First-principles data

crystal; space group; theory; result
Hf3N2S2Sc; No. 156; r²SCAN; "unit-cell volume 114.5 Å³; number of formula units Z 1"
BaCsSb; No. 62; r²SCAN+rVV10; unit-cell volume (12 atoms) 566.8 Å³